(110) Ir₂AuZn₃ surface (Cmmm), terminated by a half-occupied layer of Au, with Zn beneath; r2SCAN; work function: 4.6 eV